DFT results

DFT-LDA predicts that HgBe2SSe2 in P3m1, #156 has a cell volume V (Z = 1) of 113.2 Å³ and a volume per atom of 18.87 Å³.